DFT results

DFT (PBEsol) run on RhAuS2 (R-3m, #166) finished: unit cell volume (hexagonal axes) = 222.1 Å³, number of atoms in the cell = 12
DFT (PBEsol) run on SeMoO6 (P6/mmm, #191) finished: unit-cell volume (Z = 3) = 328.5 Å³, volume per atom = 13.69 Å³
HSE06 hybrid DFT run on MgBaAsH (P3m1, #156) finished: cell volume (Z = 1) = 89.14 Å³
DFT (PBEsol) run on RuTa2Si2 (P4/mbm, #127) finished: cell volume = 148.6 Å³, number of atoms in the cell = 10
r2SCAN meta-GGA run on ordered Ca3Sn0.5Si0.5O (Pmma, #51) finished: unit-cell volume = 433.4 Å³, number of atoms in the cell = 20
rVV10 run on Cs4SnF6 (Imm2) finished: cell volume V (Z = 2) = 567.4 Å³
MACE-MPA-0 (machine-learned potential) run on MoPAs (Cmc21) finished: unit cell volume (Z = 4) = 186.6 Å³
TM run on IrO2 (Pa-3, #205) finished: conventional cell volume = 118.1 Å³, number of formula units Z = 4
r2SCAN meta-GGA run on NbTa2AsC2 (Pm, #6) finished: unit-cell volume (6 atoms) = 86.79 Å³
DFT (PBE) run on CoNiBa4N4 (P4/mmm, #123) finished: unit cell volume (10 atoms) = 215.9 Å³, volume per atom = 21.59 Å³
r2SCAN meta-GGA run on BiLa2O3Br3 (Cmme, #67) finished: conventional cell volume = 807.1 Å³, number of atoms in the cell = 36
Stillinger-Weber (force field) run on Cd6S4TeSe (C222) finished: volume of the unit cell = 641.1 Å³, number of formula units Z = 2
r2SCAN meta-GGA run on TaTiZr2P2 (P-4m2, #115) finished: conventional cell volume = 100.7 Å³, number of atoms in the cell = 6, volume per atom = 16.79 Å³
r2SCAN meta-GGA run on Pt5Cu2Ge (Cmmm) finished: volume of the conventional unit cell (16 atoms) = 228.6 Å³
r2SCAN+rVV10 run on CuRa2O2Br (R-3m, #166) finished: unit cell volume (hexagonal axes, Z = 3) = 500.8 Å³
r2SCAN meta-GGA run on LaNiGeH (P4/nmm) finished: unit cell volume (8 atoms) = 131.9 Å³
r2SCAN+U run on VP4O12 (C2/c, #15) finished: unit cell volume = 830.3 Å³, number of formula units Z = 4, volume per atom = 12.21 Å³
DFT (PBEsol) run on ZrSn3S8 (R-3m) finished: unit cell volume (hexagonal axes) = 832.5 Å³, number of formula units Z = 3
r2SCAN meta-GGA run on SrI2 (Fm-3m, #225) finished: unit cell volume = 520.5 Å³, number of formula units Z = 4
DFT (PBEsol) run on ordered Sc0.25Al0.75N (R3m, #160) finished: cell volume (hexagonal axes) = 273.3 Å³, number of atoms in the cell = 24
r2SCAN+rVV10 run on Bi4CuMn4 (P-3m1, #164) finished: volume of the unit cell = 403.4 Å³, number of atoms in the cell = 18, volume per atom = 22.41 Å³
MACE-MPA-0 (machine-learned potential) run on Ag4Au3Sr2 (Fmmm, #69) finished: cell volume V (Z = 4) = 807.8 Å³, volume per atom = 22.44 Å³
r2SCAN+U run on Co5Ba6O15 (P1, #1) finished: cell volume (Z = 1) = 366.1 Å³, volume per atom = 14.08 Å³
r2SCAN meta-GGA run on AuPd5Mg4 (P4/mmm, #123) finished: unit cell volume (10 atoms) = 157.9 Å³
DFT (PBEsol) run on Hf2Zr3O10 (C2/m, #12) finished: cell volume = 321.7 Å³, number of formula units Z = 2
DFT (PBEsol) run on Cd4SeS3 (Amm2, #38) finished: unit-cell volume = 431.5 Å³, number of formula units Z = 2
HSE06 hybrid DFT run on B2AlInPAs3 (Cm, #8) finished: volume of the unit cell = 298.5 Å³, number of formula units Z = 2
HSE06 hybrid DFT run on Ca6Ge2Se3S5 (Cm, #8) finished: volume of the conventional unit cell = 774.1 Å³, number of formula units Z = 2
r2SCAN meta-GGA run on Ru5V2W (Fmm2, #42) finished: volume of the unit cell = 442.9 Å³, number of formula units Z = 4
r2SCAN+SOC run on Rh3ScY2 (P4/mmm, #123) finished: cell volume V = 112.7 Å³, number of atoms in the cell = 6
HSE06 hybrid DFT run on Ga3Zn3V (R-3m, #166) finished: cell volume (hexagonal axes) = 333.0 Å³, number of atoms in the cell = 21, volume per atom = 15.86 Å³
r2SCAN+rVV10 run on Sn2CdZnS2Cl4 (C2/m, #12) finished: unit cell volume = 469.5 Å³, number of formula units Z = 2